DFT results

* MgRuO4 (space group P2/c, no. 13): DFT (r2SCAN) vibrational free energy at 50 K 73 meV/atom, vibrational free energy at 100 K 72 meV/atom, vibrational free energy at 200 K 66 meV/atom, vibrational free energy at 298 K 53 meV/atom, vibrational free energy at 600 K -23 meV/atom, vibrational free energy at 1000 K -178 meV/atom
* Sr3P3N7 (space group P2/c, no. 13): DFT (r2SCAN) vibrational free energy at 50 K 89 meV/atom, vibrational free energy at 100 K 88 meV/atom, vibrational free energy at 200 K 80 meV/atom, vibrational free energy at 298 K 65 meV/atom, vibrational free energy at 600 K -11 meV/atom, vibrational free energy at 1000 K -162 meV/atom
* BaZn3(BO3)2F2 (space group P-3, no. 147): DFT (r2SCAN) vibrational free energy at 50 K 79 meV/atom, vibrational free energy at 100 K 77 meV/atom, vibrational free energy at 200 K 67 meV/atom, vibrational free energy at 298 K 49 meV/atom, vibrational free energy at 600 K -40 meV/atom, vibrational free energy at 1000 K -210 meV/atom
* BaCuScTe2Se (space group Cmcm): r²SCAN+rVV10 vibrational free energy at 50 K 21 meV/atom, vibrational free energy at 100 K 15 meV/atom, vibrational free energy at 200 K -11 meV/atom, vibrational free energy at 298 K -49 meV/atom, vibrational free energy at 600 K -208 meV/atom, vibrational free energy at 1000 K -480 meV/atom
* La2FeSbO7 (space group Imma, no. 74): r²SCAN+U vibrational free energy at 50 K 60 meV/atom, vibrational free energy at 100 K 58 meV/atom, vibrational free energy at 200 K 48 meV/atom, vibrational free energy at 298 K 31 meV/atom, vibrational free energy at 600 K -61 meV/atom, vibrational free energy at 1000 K -240 meV/atom
* Ca3C3Se (space group P-6m2, no. 187): DFT (r2SCAN) vibrational free energy at 50 K 66 meV/atom, vibrational free energy at 100 K 63 meV/atom, vibrational free energy at 200 K 50 meV/atom, vibrational free energy at 298 K 27 meV/atom, vibrational free energy at 600 K -78 meV/atom, vibrational free energy at 1000 K -272 meV/atom
* SrNi(SeO4)2 (space group R-3, no. 148): r²SCAN+U vibrational free energy at 50 K 71 meV/atom, vibrational free energy at 100 K 69 meV/atom, vibrational free energy at 200 K 58 meV/atom, vibrational free energy at 298 K 39 meV/atom, vibrational free energy at 600 K -52 meV/atom, vibrational free energy at 1000 K -227 meV/atom
* NiAuF (space group Pmn21, no. 31): DFT (r2SCAN) vibrational free energy at 50 K 34 meV/atom, vibrational free energy at 100 K 30 meV/atom, vibrational free energy at 200 K 10 meV/atom, vibrational free energy at 298 K -20 meV/atom, vibrational free energy at 600 K -154 meV/atom, vibrational free energy at 1000 K -390 meV/atom
* Cu2Cr3TiS8 (space group R-3m, no. 166): DFT (r2SCAN) vibrational free energy at 50 K 43 meV/atom, vibrational free energy at 100 K 41 meV/atom, vibrational free energy at 200 K 29 meV/atom, vibrational free energy at 298 K 7 meV/atom, vibrational free energy at 600 K -102 meV/atom, vibrational free energy at 1000 K -305 meV/atom
* AuSe2O5 (space group C2/c): r²SCAN+rVV10 vibrational free energy at 50 K 62 meV/atom, vibrational free energy at 100 K 59 meV/atom, vibrational free energy at 200 K 45 meV/atom, vibrational free energy at 298 K 24 meV/atom, vibrational free energy at 600 K -77 meV/atom, vibrational free energy at 1000 K -268 meV/atom
* KHg(CN)2Cl·H2O (space group Pnma, no. 62): r²SCAN+rVV10 vibrational free energy at 50 K 115 meV/atom, vibrational free energy at 100 K 111 meV/atom, vibrational free energy at 200 K 94 meV/atom, vibrational free energy at 298 K 69 meV/atom, vibrational free energy at 600 K -42 meV/atom, vibrational free energy at 1000 K -239 meV/atom
* BaAg2TiS4 (space group I222, no. 23): DFT (r2SCAN) vibrational free energy at 50 K 30 meV/atom, vibrational free energy at 100 K 24 meV/atom, vibrational free energy at 200 K -1 meV/atom, vibrational free energy at 298 K -36 meV/atom, vibrational free energy at 600 K -185 meV/atom, vibrational free energy at 1000 K -442 meV/atom